{"formula": "Mo4TaZr", "sg": "Cmmm", "case": "shear strain of +1.2% between the [010] and [001] directions", "xc": "EAM (force field)", "energy relative to the unstrained cell [meV/atom]": 0.742, "shear stress [GPa]": 1.183}
{"formula": "InSnTe3", "sg": "P-31m", "xc": "r2SCAN+rVV10", "hydrostatic bulk modulus [GPa]": 21.7}
{"formula": "C6H15BrN2O4", "sg": "P21", "xc": "r2SCAN+rVV10 shifted to the HSE06 gap", "onset of direct absorption at 1 per μm [eV]": 6.72, "theoretical onset above band gap [eV]": 0.10, "onset of direct absorption at 10 per μm [eV]": 7.46, "direct absorption at 589 nm [per μm]": 0.00, "efficiency of an ideal solar cell 0.5 μm thick by direct absorption [%]": 0.0}
{"formula": "CrTiO4", "sg": "Pna21", "xc": "r2SCAN+U", "largest atomic moment [μB]": 1.83, "magnetisation [T]": 0.39, "lead of parallel spins over the best other order [meV per magnetic atom]": 16}
{"formula": "nickel(II) orthosilicate", "sg": "P6_3mc", "xc": "r2SCAN+U", "bulk modulus [GPa]": 191, "experiment": "Ni2SiO4 (spinel (ringwoodite), Fd-3m): bulk modulus = 233 GPa (anhydrous, K' fixed at 4.8)"}
{"formula": "CdMg2Cs3Cl9", "sg": "P-3m1", "xc": "r2SCAN+rVV10 shifted to the HSE06 gap", "refractive index at long wavelengths": 1.75, "electronic permittivity": 3.05, "refractive index at 589 nm": 1.77, "birefringence at long wavelengths": 0.000, "birefringence at 589 nm": 0.000, "Abbe number": 45}
{"formula": "Y3NS2", "sg": "P-3m1", "xc": "DFT (r2SCAN)", "quadrupole coupling size (S) [MHz]": 2.58, "highest NQR line (S) [MHz]": 1.29}
{"formula": "LaNb2Ru2", "sg": "I4/mmm", "xc": "DFT (r2SCAN)", "theoretical band gap [eV]": 0.00}